rhombohedral SrIrF6 [R-3, #148]; HSE06; largest unsigned sphere-projected magnetic moment among iridium sites: 0.55 Bohr magnetons
monoclinic IrCl6F2 [P2_1/c, #14]; HSE06; largest unsigned sphere-projected magnetic moment among iridium sites: 0.48 Bohr magnetons
tetragonal Na2CaUF8 [I-4m2, #119]; HSE06; largest unsigned sphere-projected magnetic moment among uranium sites: 1.71 Bohr magnetons
triclinic KHgCo2Cl8 [P-1, #2]; HSE06; largest unsigned sphere-projected magnetic moment among cobalt sites: 2.72 Bohr magnetons; largest unsigned sphere-projected magnetic moment among chlorine sites: 0.20 Bohr magnetons
cubic Y3Ga3Cr2O12 [Ia-3d, #230]; HSE06; largest unsigned sphere-projected magnetic moment among chromium sites: 2.49 Bohr magnetons
triclinic Li6Cr2O7 [P-1, #2]; HSE06; largest unsigned sphere-projected magnetic moment among chromium sites: 1.62 Bohr magnetons
orthorhombic PbCrO(BO3) [Pnma, #62]; HSE06; largest unsigned sphere-projected magnetic moment among chromium sites: 2.42 Bohr magnetons
rhombohedral Cs2Cu3ZrF12 [R-3m, #166]; HSE06; largest unsigned sphere-projected magnetic moment among copper sites: 0.82 Bohr magnetons
Fe2TiO4 [P21]; HSE06; largest unsigned sphere-projected magnetic moment among iron sites: 3.39 Bohr magnetons [measured: Fe2TiO4 (phase not stated): ordered moment = 4.2 μB (for Fe, 4.2 K)]
monoclinic MgMnO2 [P2_1/m, #11]; HSE06; largest unsigned sphere-projected magnetic moment among manganese sites: 4.23 Bohr magnetons
monoclinic Y6RuSe5 [C2/m, #12]; HSE06; largest unsigned sphere-projected magnetic moment among ruthenium sites: 0.19 Bohr magnetons
triclinic AgReCl4 [P-1, #2]; HSE06; largest unsigned sphere-projected magnetic moment among rhenium sites: 0.76 Bohr magnetons
rhombohedral Cu3Mg(OH)6Cl2 [R-3m, #166]; HSE06; largest unsigned sphere-projected magnetic moment among copper sites: 0.77 Bohr magnetons
Ca2TiWO6 [P21/c]; HSE06; largest unsigned sphere-projected magnetic moment among tungsten sites: 0.80 Bohr magnetons; largest unsigned sphere-projected magnetic moment among titanium sites: 0.10 Bohr magnetons
Ba2YCoO5 [P21/c]; HSE06; largest unsigned sphere-projected magnetic moment among cobalt sites: 2.85 Bohr magnetons; largest unsigned sphere-projected magnetic moment among oxygen sites: 0.22 Bohr magnetons
tetragonal BiFe2PaO8 [I-4m2, #119]; HSE06; largest unsigned sphere-projected magnetic moment among iron sites: 3.77 Bohr magnetons; largest unsigned sphere-projected magnetic moment among oxygen sites: 0.12 Bohr magnetons